Calculated properties

r2SCAN gives MgAg2Zn3 in C2/m a N(E_F) of 0.23 per eV per atom.
r²SCAN+rVV10 predicts that ZnSnAs2 in P-4m2 (at 300 K) has a cubic-to-harmonic force ratio in percent at classical thermal displacements of 17, a four-phonon share of heat-carrying phonon scattering in per cent of 13 and a percentage contribution of tunneling to thermal conductivity of 0.00.
r2SCAN gives NbWMo in C2/m (at 16 GPa) a volume per atom of 15.5 Å^3/atom.
r2SCAN gives the (100) surface of Nb6RhPd in Pm-3 (ending in Nb2Rh over Nb and, on the other side, ending in Nb over Nb2Pd) an average surface formation energy of 2.59 J/m² and a mean tensile surface stress τ (in-plane average) of 3.0 N/m.